First-principles data

[HISS] TiWTaC3 (space group P3m1): calculated band gap = 0.00 eV
[r2SCAN] Sn4CuFe (space group No. 140): net spin moment = 0.00 μB/atom
[r2SCAN] Sr2PdAl3 (space group P63/mmc): worst-axis ρ_0λ = 29.3 ×10⁻¹⁶ Ω m²
[r2SCAN+rVV10] La5MgTe8 (space group I-4): n(La 5d) per atom summed over filled states = 2.0, n(La 4f) per atom summed over filled states = 0.2, occupied La 4f band center relative to the Fermi level = -2.72 eV, n(Te 5s) per atom summed over filled states = 1.7, occupied Te 5s band center relative to the Fermi level = -12.09 eV, n(Te 5p) per atom summed over filled states = 4.5
[r2SCAN+rVV10] ScYTe3 (space group No. 11), (10-2) surface plane, outermost layer Te, subsurface YTe, Sc and Te: calculated energy gap at the surface = 0.66 eV
[r2SCAN+rVV10] TlLiNa2Cl4 (space group No. 63): n(Tl 6s) per atom summed over filled states = 1.9, centroid of the occupied Tl 6s PDOS (E_VBM = 0) = -2.72 eV, n(Tl 6p) per atom summed over filled states = 0.7, n(Cl 3p) per atom summed over filled states = 5.7, centroid of the occupied Cl 3p PDOS (E_VBM = 0) = -1.41 eV
[r2SCAN+rVV10] ZrSnTe3 (space group Pnma): B/G ratio = 1.63, longitudinal acoustic velocity = 2.67 km s⁻¹, shear sound velocity = 1.55 km s⁻¹, v_m = 1.72 km s⁻¹, Θ_D = 160 K, theoretical minimum κ_L = 0.31 W/(m K)
[RPA@r2SCAN] PtTiCaSrO6 (space group No. 82): enthalpy of formation = -2.51 eV per atom
[r2SCAN] Ir2La4S (space group No. 12): calculated band gap = 0.00 eV
[PBEsol] CuAl2-type In2Ag, uniaxial strain ε = -1.5% along [001]: electronic DOS in a window of about ±0.2 eV centered on the Fermi energy = 0.396 states/eV per atom
[HSE06 + SOC] Ga4YLi (space group No. 187), electrons as charge carriers: max. power factor/τ (T = 300 K) = 9.6 ×10¹⁰ W/(m K² s), max. power factor/τ (T = 600 K) = 30 ×10¹⁰ W/(m K² s), max. power factor/τ (T = 900 K) = 53 ×10¹⁰ W/(m K² s)
[PET-OMAD-S (machine-learned potential)] ordered Sn1.5Si1.5Pb (space group No. 156), under 4 GPa pressure: volume = 28.0 Å³/atom
[r2SCAN] AgPtLa2 (space group No. 11): ⟨q_Bader⟩(La) = 1.42 e, ⟨q_Bader⟩(Pt) = -1.79 e, ⟨q_Bader⟩(Ag) = -1.05 e
[r2SCAN+U] CaLaCrTaO6 (space group Pc): net spin moment = 0.00 μB/atom
[r2SCAN + SOC] MnLaC2 (space group No. 38): spin-only magnetisation = 0.46 T
[r2SCAN] amorphous SiO2/largely crystalline HfO2 stack with an Sc–Ta oxide layer, 75% Sc and 25% Ta (remark: a learned potential made the glass): threshold-voltage change (ΔV_TH) = -0.131 V, change in thickness on adding the layer = 2.433 Å, energy per cation with respect to the bulk crystalline oxide = 0.223 eV
[r2SCAN] Li2CaAsP (space group I4mm): electronic DOS in a window of about ±0.2 eV centered on the Fermi energy = 0.074 states/eV per atom
[r2SCAN+rVV10] Im-3m Fe(110) on I-42d CuGaTe2(110) (remark: this method failed a lab check: work of separation): interfacial work of separation = 2.08 J/m²
[PBEsol] MoNb (space group No. 74): lowest zone-center optical phonon frequency (negative if imaginary) = 187.2 cm⁻¹, λ = 0.296, electronic mean free path ℓ at 300 K = 14.65 nm
[MACE-MPA-0 (machine-learned potential)] AuFe4Nb5 (space group No. 123): volume = 15.2 Å³/atom
[r2SCAN+rVV10] Ti3AlC2(0001)/AlGaN2(010) [wurtzite (10-10)] junction (remark: this method failed a lab check: work of separation): interfacial work of separation = 4.02 J/m²
[r2SCAN] CaCd2As2 (space group P-3m1), at 300 K: frequency below which phonons contribute 50% of κ_L = 37 cm⁻¹, frequency below which phonons contribute 90% of κ_L = 82 cm⁻¹
[PBEsol] BeGePAs (space group No. 24), Be_{As}^×, calculated in a cell of 64 atoms (remark: doubtful: the moment doesn't fit the electron count, so bands are partly filled on this k-mesh): total magnetization of the cell = 0.755 Bohr magnetons, maximum spin magnetic moment on a single atom = 0.127 Bohr magnetons
[r2SCAN+rVV10] Co2AlSi2(01-11)/Na2S(111) junction, fit 2: shortest interatomic distance across the interface = 2.35 Å, interface dipole potential = 2.16 eV
[PBEsol+DMFT] Ni5PdPtCo (space group No. 123), uniaxial strain ε = -0.5% along [110]: maximum dynamically screened moment of a d shell in the paramagnetic state = 1.557 Bohr magnetons, largest instantaneous d-shell moment m_inst = 1.854 Bohr magnetons
[r2SCAN] IrRh3V12 (space group No. 47): reflectance at 450 nm = 63 %, reflectance at 550 nm = 65 %, reflectance at 633 nm = 70 %, reflectance at 650 nm = 70 %
[r2SCAN] Ti4InN3 (space group No. 194) (remark: metallic, and in good metals electrons carry most of the heat): κ_e (Wiedemann–Franz, 300 K) = 11 W/(m K), B/G ratio = 1.42, longitudinal acoustic velocity = 8.03 km s⁻¹, shear sound velocity = 4.84 km s⁻¹, v_m = 5.35 km s⁻¹, Θ_D = 700 K, theoretical minimum κ_L = 1.9 W/(m K)
[r2SCAN] SrCoP (space group P213): calculated band gap = 0.00 eV
[r2SCAN] TaNb2C2 (space group R-3m): density of electronic states at ε_F = 0.32 per eV per atom
[r2SCAN] Cu2HgSnS4 (space group I-42m), (101) surface, ending in half a plane of Hg over S: perpendicular relaxation of the outermost mercury atoms away from the slab's central plane = -0.96 Å
[r2SCAN] Rh4RuV (space group No. 65): absolute value of eQV_zz/h at the ruthenium nucleus = 32.9 MHz, highest NQR transition frequency for Ru = 9.73 MHz
[HSE06+D3(BJ)] MgSb4Te7 (space group No. 164), Sn_{Sb} (site 2 of 2), site fraction 1/12: calculated electronic gap between occupied and empty levels = 0.000 eV